Computed values

Task: estimate the DFT (r2SCAN) result for Hf$_4$Zn (I4/mmm).
Answer: reflectance at a wavelength of 450 nm 46 %, reflectance at a wavelength of 550 nm 50 %, reflectance at a wavelength of 633 nm 51 % and reflectance at a wavelength of 650 nm 52 %

Q: What does DFT (r2SCAN) give for Pt2RhAl (Fmmm)?
A: The reflectance at a wavelength of 450 nm is 64 %, the reflectance at a wavelength of 550 nm is 61 %, the reflectance at a wavelength of 633 nm is 58 % and the reflectance at a wavelength of 650 nm is 58 %.